{"compound": "BaAlPb", "space_group": "P-6m2", "method": "DFT-PBEsol", "unit cell volume [Å³]": 97.45, "number of formula units Z": 1}
{"compound": "Mg2ZnSi2GeP6", "space_group": "Cm", "method": "DFT-PBEsol", "unit cell volume (24 atoms) [Å³]": 498.3}
{"compound": "Mg5Ni", "space_group": "P4/mmm", "method": "MS-B86bl", "unit-cell volume (Z = 1) [Å³]": 120.5}
{"compound": "BaAu2", "space_group": "P6/mmm", "method": "r²SCAN+rVV10", "volume of the unit cell (3 atoms) [Å³]": 82.80}
{"compound": "In4Ga2NPSb4", "space_group": "Pmm2", "method": "DFT-r2SCAN", "volume of the unit cell [Å³]": 329.1, "number of formula units Z": 1, "volume per atom [Å³]": 27.42}
{"compound": "hexagonal CrSi2", "method": "LAK", "volume of the conventional unit cell [Å³]": 105.6, "number of formula units Z": 3}
{"compound": "Rh4CuAl3", "space_group": "Pmmm", "method": "PET-OMAD-S (machine-learned potential)", "volume of the conventional unit cell [Å³]": 103.5, "number of formula units Z": 1, "volume per atom [Å³]": 12.93}
{"compound": "CaHfS3", "space_group": "P3m1", "method": "DFT-PBE", "cell volume (Z = 1) [Å³]": 111.6, "volume per atom [Å³]": 22.32}
{"compound": "CaAsPN4", "space_group": "Cc", "method": "DFT-r2SCAN", "conventional cell volume (Z = 4) [Å³]": 353.7, "volume per atom [Å³]": 12.63}
{"compound": "Zn3Cd2In2S8", "space_group": "F222", "method": "DFT-r2SCAN", "conventional cell volume [Å³]": 1390, "number of atoms in the cell": 60, "volume per atom [Å³]": 23.16}
{"compound": "HfTi6Sn4", "space_group": "P63/mmc", "method": "DFT-r2SCAN", "unit cell volume [Å³]": 431.9, "number of formula units Z": 2}
{"compound": "Mo4Se5S3", "space_group": "Cm", "method": "PET-MAD-S 1.6+D3(BJ) (machine-learned potential)", "volume of the unit cell [Å³]": 473.3, "number of formula units Z": 2}